DFT results

Calculations on rock salt CaO [Fm-3m] with GLLB-SC yield an electron band mass of 0.63 m_e. Experiment gives CaO (phase not stated) an electron mass of 0.5 m_e (700 K, Hall mobility).

With PBE, we obtain for a freestanding sheet of SnI<sub>2</sub> (using the GeI<sub>2</sub> cell parameters) an electron band mass of 0.26 m_e.

Calculations on Cu<sub>2</sub>InGaO<sub>4</sub> [P-3m1] (at p = 6 GPa) with PBEsol yield an electron band mass of 0.48 m_e.

With LDA, we obtain for InGa<sub>2</sub>AlAs<sub>4</sub> [P-4m2] an electron band mass of 0.03 m_e.

With PBEsol, we obtain for strontiofluorite (SrF<sub>2</sub>) (at p = 10 GPa) an electron band mass of 0.51 m_e.

With r2SCAN, we obtain for Mg<sub>2</sub>CdP<sub>2</sub> [P-3m1] an electron band mass of 0.31 m_e.

Calculations on antifluorite Rb<sub>2</sub>S (at p = 4 GPa) with r²SCAN+rVV10 yield an electron band mass of 0.35 m_e.

With r2SCAN, we obtain for MgCdSn<sub>2</sub>O<sub>6</sub> [R3] an electron band mass of 0.27 m_e.